* AuKP₂ (space group Cm, no. 8): PBEsol cell volume V 205.3 Å³, number of atoms in the cell 8
* La2Rh2PdSn3 (space group Amm2): r2SCAN unit cell volume 377.8 Å³, number of atoms in the cell 16
* Y3AuZn2 (space group P-3m1): LDA volume of the conventional unit cell 127.8 Å³, number of formula units Z 1
* 3R-gallium monoselenide: HSE06+D3 volume of the conventional unit cell (hexagonal axes, Z = 6) 284.5 Å³, volume per atom 23.71 Å³
* Al₄OsLa (space group Pmma, no. 51): PET-OMat-S (machine-learned potential) volume of the conventional unit cell (12 atoms) 235.2 Å³
* V₂Nb₂C₃ (space group R3m, no. 160): r2SCAN cell volume V (hexagonal axes) 234.4 Å³, number of atoms in the cell 21
* SnCd₃Se₂Te₂ (space group P4mm, no. 99): PBEsol unit cell volume 205.8 Å³, number of formula units Z 1, volume per atom 25.72 Å³
* WTa₆Ti (space group Pm-3, no. 200): PBEsol volume of the conventional unit cell (Z = 1) 140.4 Å³
* HgMg₂S₂Te (space group Cm, no. 8): PBEsol cell volume V 318.0 Å³, number of formula units Z 2, volume per atom 26.50 Å³
* AlGa₉Sc₂ (space group P4/mmm, no. 123): r2SCAN unit cell volume 204.6 Å³, number of formula units Z 1
* TiTa5Re4 (space group P4/mmm): r2SCAN unit cell volume (Z = 1) 162.7 Å³
* In₂Ca₃N₃ (space group I4/mmm, no. 139): r2SCAN cell volume V (Z = 2) 282.6 Å³